Computed values

Calculations on BaMgAs<sub>2</sub> (I4/mmm, No. 139) with r²SCAN+rVV10 yield a magnitude of the Mg quadrupole coupling constant of 0.546 MHz and a highest pure quadrupole resonance frequency of magnesium of 0.164 MHz.
With DFT-r2SCAN, we obtain for TaCo<sub>4</sub>Al<sub>3</sub> (I4/mmm, No. 139) a magnitude of the Co quadrupole coupling constant of 18.2 MHz and a highest pure quadrupole resonance frequency of cobalt of 3.86 MHz.
With DFT-r2SCAN, we obtain for Ca<sub>2</sub>Pd<sub>2</sub>Al (Immm, No. 71) a magnitude of the Pd quadrupole coupling constant of 173 MHz, a highest pure quadrupole resonance frequency of palladium of 50.1 MHz, an EFG V<sub>zz</sub> (Al) of 2.85 ×10²¹ V/m², an asymmetry parameter of the electric field gradient at Al of 0.49, a magnitude of the Al quadrupole coupling constant of 10.1 MHz and a highest pure quadrupole resonance frequency of aluminum of 2.91 MHz.
Calculations on zinc metavanadate (C2/c, No. 15) with DFT-r2SCAN yield a magnitude of the V quadrupole coupling constant of 5.55 MHz and a highest pure quadrupole resonance frequency of vanadium of 1.12 MHz.
With r²SCAN+rVV10, we obtain for InTaCl<sub>6</sub> (R-3m, No. 166) a magnitude of the Ta quadrupole coupling constant of 83.3 MHz, a highest pure quadrupole resonance frequency of tantalum of 17.9 MHz, an EFG V<sub>zz</sub> (Cl) of 7.92 ×10²¹ V/m², an asymmetry parameter of the electric field gradient at Cl of 0.46, a magnitude of the Cl quadrupole coupling constant of 15.6 MHz and a highest pure quadrupole resonance frequency of chlorine of 8.09 MHz.
Calculations on Ti<sub>8</sub>MoSb<sub>2</sub> (Immm, No. 71) with DFT-r2SCAN yield a magnitude of the Sb quadrupole coupling constant of 55.1 MHz and a highest pure quadrupole resonance frequency of antimony of 15.3 MHz.
With DFT-r2SCAN, we obtain for Mg2Zn3Ga2 (C2/m) a magnitude of the Ga quadrupole coupling constant of 14.1 MHz and a highest pure quadrupole resonance frequency of gallium of 7.57 MHz.
Calculations on ScNb<sub>2</sub>Rh<sub>9</sub> (P4/mmm, No. 123) with DFT-r2SCAN yield a magnitude of the Nb quadrupole coupling constant of 3.45 MHz and a highest pure quadrupole resonance frequency of niobium of 0.575 MHz.
With DFT-r2SCAN, we obtain for SrCoGe<sub>2</sub> (Cmcm, No. 63) a magnitude of the Co quadrupole coupling constant of 14.6 MHz and a highest pure quadrupole resonance frequency of cobalt of 3.13 MHz.
With DFT-r2SCAN, we obtain for K<sub>2</sub>LiInMo<sub>3</sub>O<sub>12</sub> (P2<sub>1</sub>, No. 4) a magnitude of the In quadrupole coupling constant of 42.4 MHz and a highest pure quadrupole resonance frequency of indium of 6.78 MHz.
With r²SCAN+rVV10, we obtain for C<sub>7</sub>H<sub>8</sub>ClNO<sub>3</sub>S (Cc, No. 9) a magnitude of the S quadrupole coupling constant of 1.87 MHz, a highest pure quadrupole resonance frequency of sulfur of 0.942 MHz, an EFG V<sub>zz</sub> (Cl) of 34.4 ×10²¹ V/m², an asymmetry parameter of the electric field gradient at Cl of 0.13, a magnitude of the Cl quadrupole coupling constant of 68.0 MHz and a highest pure quadrupole resonance frequency of chlorine of 34.1 MHz.
Calculations on BiMnS2Cl (Pnma) with DFT-r2SCAN yield a magnitude of the Mn quadrupole coupling constant of 24.3 MHz, a highest pure quadrupole resonance frequency of manganese of 6.98 MHz, an EFG V<sub>zz</sub> (Cl) of -5.94 ×10²¹ V/m², an asymmetry parameter of the electric field gradient at Cl of 0.52, a magnitude of the Cl quadrupole coupling constant of 11.7 MHz and a highest pure quadrupole resonance frequency of chlorine of 6.12 MHz.
Calculations on Zr<sub>2</sub>Ta<sub>2</sub>Ru (I4/mmm, No. 139) with DFT-r2SCAN yield a magnitude of the Ta quadrupole coupling constant of 1439 MHz, a highest pure quadrupole resonance frequency of tantalum of 308 MHz, an EFG V<sub>zz</sub> (Ru) of -4.81 ×10²¹ V/m², an asymmetry parameter of the electric field gradient at Ru of 0.00, a magnitude of the Ru quadrupole coupling constant of 53.5 MHz and a highest pure quadrupole resonance frequency of ruthenium of 16.1 MHz.
Calculations on Cr<sub>2</sub>MnFeN (P4/mmm, No. 123) with DFT-r2SCAN yield a magnitude of the Mn quadrupole coupling constant of 8.36 MHz, a highest pure quadrupole resonance frequency of manganese of 2.51 MHz, an EFG V<sub>zz</sub> (Fe) of -0.96 ×10²¹ V/m², an asymmetry parameter of the electric field gradient at Fe of 0.00, an EFG V<sub>zz</sub> (N) of 1.68 ×10²¹ V/m² and an asymmetry parameter of the electric field gradient at N of 0.00.
With DFT-r2SCAN, we obtain for Zr<sub>5</sub>ZnSb<sub>3</sub> (P6<sub>3</sub>/mcm, No. 193) a magnitude of the Sb quadrupole coupling constant of 74.6 MHz and a highest pure quadrupole resonance frequency of antimony of 20.4 MHz.
With r²SCAN+U, we obtain for CrSbPoO<sub>6</sub> (P-31c, No. 163) a magnitude of the O quadrupole coupling constant of 5.80 MHz and a highest pure quadrupole resonance frequency of oxygen of 1.61 MHz.
With r²SCAN+rVV10, we obtain for K2PdCl4 (P4/mmm) a magnitude of the Cl quadrupole coupling constant of 34.6 MHz and a highest pure quadrupole resonance frequency of chlorine of 17.3 MHz.
Calculations on NiInPuO6 (P-31c) with r²SCAN+U yield a magnitude of the In quadrupole coupling constant of 11.1 MHz, a highest pure quadrupole resonance frequency of indium of 1.85 MHz, an EFG V<sub>zz</sub> (O) of -6.13 ×10²¹ V/m², an asymmetry parameter of the electric field gradient at O of 0.72, a magnitude of the O quadrupole coupling constant of 3.80 MHz and a highest pure quadrupole resonance frequency of oxygen of 1.05 MHz.
Calculations on Pt6ZnAl (P4/mmm) with DFT-r2SCAN yield a magnitude of the Al quadrupole coupling constant of 0.798 MHz and a highest pure quadrupole resonance frequency of aluminum of 0.240 MHz.
With r²SCAN+rVV10, we obtain for NaB6C6N12H30I (R-3) a magnitude of the I quadrupole coupling constant of 149 MHz and a highest pure quadrupole resonance frequency of iodine of 44.7 MHz.
With DFT-r2SCAN, we obtain for SrPdCu<sub>2</sub>Si (Imm2, No. 44) a magnitude of the Pd quadrupole coupling constant of 151 MHz, a highest pure quadrupole resonance frequency of palladium of 44.9 MHz, an EFG V<sub>zz</sub> (Si) of -0.42 ×10²¹ V/m² and an asymmetry parameter of the electric field gradient at Si of 0.97.
Calculations on ZrNbC2 (R-3m) with DFT-r2SCAN yield a magnitude of the Nb quadrupole coupling constant of 18.3 MHz, a highest pure quadrupole resonance frequency of niobium of 3.05 MHz, an EFG V<sub>zz</sub> (C) of -0.11 ×10²¹ V/m² and an asymmetry parameter of the electric field gradient at C of 0.00.
With r²SCAN+U, we obtain for MgCoF5 (P21/c) a magnitude of the Co quadrupole coupling constant of 208 MHz and a highest pure quadrupole resonance frequency of cobalt of 43.0 MHz.
Calculations on ScCu<sub>3</sub>Zn<sub>2</sub> (P6<sub>3</sub>/mmc, No. 194) with DFT-r2SCAN yield a magnitude of the Zn quadrupole coupling constant of 11.3 MHz and a highest pure quadrupole resonance frequency of zinc of 3.39 MHz.